Simulation summary

Rh4 Sc11 in Fm-3m, #225 by r2SCAN → density 5.03 g/cm³
O6 Pb1 Y2 Zr1 in R3, #146 by r2SCAN → density 6.50 g/cm³, cohesive energy 6.63 eV/atom
Mo1 Rh8 W3 in Pm, #6 by r2SCAN → density 14.29 g/cm³, mean distance to the nearest neighbour 2.693 Å
Lu4 N4 Pd1 Pt1 in Cmmm, #65 by r2SCAN → density 12.46 g/cm³, mean distance to the nearest neighbour 2.163 Å, lattice constant a 4.718 Å, lattice constant b 12.66 Å, lattice constant c 4.718 Å, mean distance from the Lu site to its 5 nearest neighbours 2.341 Å
melt-quenched amorphous (Al2O3)0.82(La2O3)0.18 by r2SCAN+rVV10 (remark: a learned potential made the glass) → density 3.96 g/cm³
Al4 Au1 Co2 in Imm2, #44 by r2SCAN → density 7.415 g/cm³, mean distance to the nearest neighbour 2.484 Å, lattice constant a 2.858 Å, lattice constant b 3.432 Å, lattice constant c 19.31 Å, mean distance from the Au site to its 12 nearest neighbours 2.760 Å
Ti3Mn4Al in P4/mmm by r2SCAN → density 5.75 g/cm³, cohesive energy 4.02 eV/atom, states at Fermi level 0.93 per eV per atom
CrFe4Pd in F-43m by r2SCAN → density 7.899 g/cm³, mean distance to the nearest neighbour 2.550 Å, lattice constant a 6.847 Å, mean distance from the Cr site to its 16 nearest neighbours 2.869 Å
magnesium metasilicate (MgSiO3) in Fmmm, #69 by r2SCAN → density 2.10 g/cm³, energy above competing phases 191 meV/atom, cohesive energy 5.86 eV/atom; vs experimental value: MgSiO3 (enstatite, Pbca): density = 3190 kg/m³
NaO2 in Cmce by r2SCAN → density 2.39 g/cm³, cohesive energy 3.11 eV/atom; vs experimental value: NaO2 (Fm-3m): density = 2.21 g/cm³
Hg2 Te1 in P-3m1, #164 by r2SCAN → density 10.52 g/cm³, energy above competing phases 113 meV/atom, cohesive energy 1.09 eV/atom, states at Fermi level 0.37 per eV per atom
YbIr3Ge2 in Imma by r2SCAN → density 14.58 g/cm³, energy above competing phases 42 meV/atom, cohesive energy 5.80 eV/atom, states at Fermi level 0.97 per eV per atom
Ca3Al2S6 in R3 by r2SCAN → density 2.218 g/cm³, mean distance to the nearest neighbour 2.371 Å, lattice constant a 7.018 Å, lattice constant c 19.30 Å, mean distance from the S site to its first shell of neighbours 2.377 Å
melt-quenched amorphous (HfO2)0.92(TeO2)0.08 by r2SCAN+rVV10 (remark: a learned potential made the glass) → density 9.141 g/cm³, Young's modulus 132.875 GPa, mean coordination of the cations 6.340, mean bond length 2.107 Å, formation energy -3.509 eV/atom
Al1 Mg1 Sc1 Se4 in Pnma, #62 by r2SCAN → density 4.07 g/cm³, cohesive energy 4.28 eV/atom
Cl2 Li5 P1 Se4 in Amm2, #38 by rev-vdW-DF2 → density 3.06 g/cm³, energy above competing phases 22 meV/atom
Ta3 W1 in Immm, #71 by r2SCAN → density 17.30 g/cm³, energy above competing phases -2 meV/atom, cohesive energy 8.02 eV/atom, states at Fermi level 0.86 per eV per atom
AgGa2BiSe2 in I-4m2 by r2SCAN → density 6.205 g/cm³, mean distance to the nearest neighbour 2.563 Å, lattice constant a 4.215 Å, lattice constant c 18.50 Å, mean distance from the Bi site to its 4 nearest neighbours 2.679 Å
amorphous Ta43Hf36Si21 oxide by r2SCAN+rVV10 (remark: a learned potential made the glass) → density 7.013 g/cm³, Young's modulus 95.864 GPa, mean coordination of the cations 5.463, mean bond length 1.957 Å, formation energy -3.226 eV/atom
Ti5Nb2Mo5 in C2/m by r2SCAN → density 7.69 g/cm³, energy above competing phases 10 meV/atom, cohesive energy 5.47 eV/atom, states at Fermi level 0.96 per eV per atom
Ac1 Ba1 N1 O3 Si1 in Pnma, #62 by SCAN → density 7.03 g/cm³
melt-quenched amorphous Hf0.73Ba0.27O0.709N0.681 by r2SCAN+rVV10 (remark: a learned potential made the glass) → density 8.202 g/cm³, Young's modulus 99.069 GPa, mean coordination of the cations 5.692, mean bond length 2.332 Å, formation energy -2.576 eV/atom
sodium niobium oxide (NaNbO3) in C2/c, #15 by r2SCAN → density 3.84 g/cm³, energy above competing phases 101 meV/atom, cohesive energy 5.85 eV/atom; vs experimental value: NaNbO3 (lueshite, Pbcm): density = 4.575 g/cm³ (X-ray density)
Hf2CuGe3Te in P4/nmm by r2SCAN+rVV10 → density 9.69 g/cm³, energy above competing phases 4 meV/atom, cohesive energy 5.18 eV/atom, states at Fermi level 0.37 per eV per atom